DFT results

According to r2SCAN meta-GGA, orthorhombic Lu2O4Sr (#62) has a unit-cell volume of 392.0 Å³ and a number of formula units Z of 4.
According to MACE-MPA-0 (machine-learned potential), tetragonal O3PbSr (#140) has a unit-cell volume of 306.0 Å³ and a number of formula units Z of 4.